{"compound": "In4WO5", "space_group": "P21/c", "method": "r2SCAN", "total magnetic moment [μB/formula unit]": 0.00}
{"compound": "Co3Pd4Ni", "space_group": "Pmm2", "method": "HSE06", "remark": "another spin order may be lower", "total magnetic moment [μB/formula unit]": 8.64}
{"compound": "orthorhombic Cr1 Mo2 W3", "space_group": "Cmmm, no. 65", "method": "r2SCAN", "total magnetic moment [μB/formula unit]": 0.2}
{"compound": "V2CoNi", "space_group": "P4/mmm", "method": "r2SCAN", "total magnetic moment [μB/formula unit]": 0.00}
{"compound": "tetragonal Nb1 O4 V1", "space_group": "I-4m2, no. 119", "method": "PBE", "remark": "another spin order may be lower", "total magnetic moment [μB/formula unit]": 1.87}
{"compound": "Cs3AcF6", "space_group": "P21/c", "method": "r2SCAN", "total magnetic moment [μB/formula unit]": 0.00}
{"compound": "alpha-bismuth iron oxide", "method": "PBE+U", "total magnetic moment [μB/formula unit]": 0.00}
{"compound": "rhombohedral Np3 Pu1 Rb4 Se8", "space_group": "R-3m, no. 166", "method": "r2SCAN+rVV10", "total magnetic moment [μB/formula unit]": 17.00}
{"compound": "trigonal Br2 Ca2 Se1", "space_group": "P-3m1, no. 164", "method": "r2SCAN", "total magnetic moment [μB/formula unit]": 0.00}
{"compound": "Cs10LaIr9O30", "space_group": "R-3m", "method": "r2SCAN", "total magnetic moment [μB/formula unit]": 0.00}
{"compound": "tetragonal phosphoryl nitride (PON)", "space_group": "P-4, no. 81", "method": "r2SCAN", "total magnetic moment [μB/formula unit]": 0.00}
{"compound": "cubic Dy1 La1 Rh2", "space_group": "Fm-3m, no. 225", "method": "PBE", "remark": "4f moments left out", "total magnetic moment [μB/formula unit]": 0.00}
{"compound": "NiAs-type chromium monoantimonide", "method": "LDA (VWN)", "remark": "other calculations of this phase find no net moment", "total magnetic moment [μB/formula unit]": 2.52}
{"compound": "monoclinic As2 Fe2 H2 Li2 O8 Zn1", "space_group": "C2/m, no. 12", "method": "r2SCAN+U", "total magnetic moment [μB/formula unit]": 0.00}
{"compound": "MnFe4B2P", "space_group": "I4/mcm", "method": "r2SCAN", "total magnetic moment [μB/formula unit]": 11.19}
{"compound": "monoclinic Al1 Ga2 Te3", "space_group": "C2/m, no. 12", "method": "r2SCAN+rVV10", "total magnetic moment [μB/formula unit]": 0.00}